Simulation summary

[r²SCAN+rVV10 with HSE06 band edges] spinel Sc2CdSe4, H_{i}, optimal growth conditions for forming the defect (remark: further charges may be stable): formation energy with Fermi level at valence band top (charge +1) = 0.74 eV, formation energy with Fermi level at valence band top (charge -1) = 3.38 eV
[r²SCAN+rVV10] monoclinic Bi5Pt2Ba12 (C2/m, No. 12): states at the Fermi level = 0.15 per eV per atom